Simulation summary

We ran DFT (r2SCAN) on Ba3MgTa2O9 in P63/mmc and found that its unit cell volume (30 atoms) is 428.4 Å³.
We ran mBEEF on Hf2ZrWN4 in P3m1 and found that its unit cell volume (Z = 1) is 88.67 Å³.
When LiHCO2·H2O in Amm2 is calculated with vdW-DF3-opt2, the unit cell volume (Z = 2) is 155.5 Å³.
When NaSr2PuO6 in P21/c is calculated with r²SCAN+U, the unit cell volume is 293.6 Å³ and the number of formula units Z is 2.
We ran r²SCAN+rVV10 on BaAg2GeSe4 in I222 and found that its unit cell volume is 421.8 Å³ and its number of formula units Z is 2.
We ran DFT (r2SCAN) on Na2S in P-62m and found that its unit cell volume (Z = 3) is 188.5 Å³ and its volume per atom is 20.95 Å³.
When NaLaTi2O6 in P4/mmm is calculated with DFT (PBEsol), the unit cell volume is 115.6 Å³ and the number of atoms in the cell is 10.
We ran DFT (PBEsol) on 24R-ZnS and found that its unit cell volume (hexagonal axes) is 917.8 Å³ and its number of atoms in the cell is 48.
We ran DFT (r2SCAN) on La4Cu3Au in Pmm2 and found that its unit cell volume (Z = 1) is 206.6 Å³ and its volume per atom is 25.82 Å³.
When ZrAgIn in P-62m is calculated with DFT (PBEsol), the unit cell volume is 178.5 Å³, the number of formula units Z is 3 and the volume per atom is 19.83 Å³.
When CrB-type ScSi in Cmcm is calculated with hybrid DFT (HSE06), the unit cell volume (8 atoms) is 143.7 Å³.
We ran SevenNet-0 (machine-learned potential) on Ti3SiO in Pm-3m and found that its unit cell volume (Z = 1) is 64.37 Å³ and its volume per atom is 12.87 Å³.